First-principles data

DyFeRuSiC (space group Amm2, no. 38); DFT-r2SCAN; calculated density: 8.38 g/cm3; E_hull (compound itself excluded from the hull): 39 meV atom⁻¹; Fermi-level density of states: 0.33 per eV per atom